{"compound": "Ag1 Al1 Hf1 Pd1", "space_group": "F-43m", "system": "at 5 GPa", "method": "DFT (PBEsol)", "lowest ω_opt(Γ) (< 0 if imaginary) [cm^-1]": 109.2}
{"compound": "ordered CaSn0.5Ge0.5Se2", "space_group": "P2/m", "system": "-2.25% biaxial strain in the (001) plane", "method": "r2SCAN meta-GGA", "lowest ω_opt(Γ) (< 0 if imaginary) [cm^-1]": -28.65, "ε∞ (isotropic average)": 9.201, "isotropically averaged refractive index n(λ → ∞)": 3.033}